First-principles data

According to PBEsol, the Zr-Pd-Au-Al compound Zr2PdAu3Al2 (P3m1, no. 156) has a volume of the unit cell (Z = 1) of 142.2 Å³.
At the PET-MAD-S 1.6 (machine-learned potential) level, the titanium vanadium aluminum carbide Ti3V3Al2C4 (P-3m1, no. 164) shows a volume of the unit cell (Z = 1) of 140.8 Å³.
According to MS2, BaNaO9P3 (P212121, no. 19) has a volume of the unit cell of 789.0 Å³, a number of atoms in the cell of 56 and a volume per atom of 14.09 Å³.
According to HSE06, O15Sb4Sr5 (P-3m1, no. 164) has a volume of the unit cell (Z = 1) of 319.7 Å³.
At the r2SCAN level, body-centered cubic Pt shows a volume of the unit cell of 31.04 Å³ and a number of atoms in the cell of 2.
According to PBEsol, Li3BiS4 (I4/mmm) has a volume of the unit cell of 292.1 Å³ and a number of atoms in the cell of 16.
According to r2SCAN+rVV10, the zinc gallium aluminum selenide Zn3Ga2Al4Se12 (C2, no. 5) has a volume of the unit cell (Z = 2) of 998.8 Å³ and a volume per atom of 23.78 Å³.
At the PBE level, the barium aluminum oxide BaAl2O4 (I-4, no. 82) shows a volume of the unit cell of 228.8 Å³ and a number of formula units Z of 2.
At the PBEsol level, the Pd-Mg compound Pd5Mg (P-62m, no. 189) shows a volume of the unit cell (6 atoms) of 88.89 Å³.
According to r2SCAN, B5K3O10Zn (P21/c, no. 14) has a volume of the unit cell of 1011 Å³, a number of formula units Z of 4 and a volume per atom of 13.30 Å³.
At the PBEsol level, L12 Ni3Si shows a volume of the unit cell (Z = 1) of 41.45 Å³ and a volume per atom of 10.36 Å³.
According to r2SCAN, the Ir-Rh compound Ir4Rh (I4/m, no. 87) has a volume of the unit cell of 141.8 Å³ and a number of formula units Z of 2.
At the r2SCAN level, Na2MgPb (P63/mmc) shows a volume of the unit cell (8 atoms) of 226.4 Å³.
At the MACE-MPA-0 (machine-learned potential) level, ScZrIn (I4mm) (remark: doubtful: it relaxed to a cell whose proportions differ from the given one's by over 8%) shows a volume of the unit cell of 136.6 Å³, a number of atoms in the cell of 6 and a volume per atom of 22.76 Å³.
According to r2SCAN, Mo3Al2Si4 (C222) has a volume of the unit cell (Z = 2) of 250.2 Å³.
According to MACE-MPA-0 (machine-learned potential), the Zr-Sc-Ir-In compound ZrSc3Ir6In4 (Pm, no. 6) has a volume of the unit cell (14 atoms) of 263.9 Å³.